crystal; symmetry; case; theory; remark; computed band gap [eV]; expt.
ZnSiSb₂; I-42d; -; hybrid DFT (HSE06); -; 1.15; -
Zr8MnNi; C2/m; +1.5% uniaxial strain along [010]; DFT (LDA); -; 0.00; -
GaPSe₂S₂; P222; -; hybrid DFT (HSE06); -; 2.79; -
CsNa2SbCl6; R3; -; hybrid DFT (HSE06); -; 4.47; -
NaAlUO₅; C2/c; -; hybrid DFT (HSE06); -; 3.90; -
Na₂TiO₃; C2/c; (001) face, 10.0 Å film; hybrid DFT (HSE06); -; 4.76; -
PdAuAg₄; C2/m; -; hybrid DFT (HSE06); -; 0.00; -
ZnGaAsS; R3m; -; DD-r2SCANH with spin-orbit coupling; -; 2.12; -
Ba4Hf3PbO12; P4/mmm; -; hybrid DFT (HSE06); -; 2.09; -
Mg₃Rh₂Cu; Cmmm; -; DFT (r2SCAN); -; 0.00; -
NaLi₅MgTe₄; C2/c; -; optB86b-vdW; -; 2.65; -
Ni₂AuSn₂; P3m1; -; mBEEF; -; 0.00; -
NaInGa₂Cl₈; P-3; -; hybrid DFT (HSE06); -; 5.53; -
Ho₃ONSe₂; C2/m; -; hybrid DFT (HSE06); 4f levels left out; 2.95; -
Pt₂NiGa; P4/mmm; +6.75% shear strain between [001] and [100]; PBEsol+DMFT; -; 0.00; -
zinc(II) selenide (ZnSe); -; on the r2SCAN structure; hybrid DFT (HSE06); -; 2.42; band gap 2.82 eV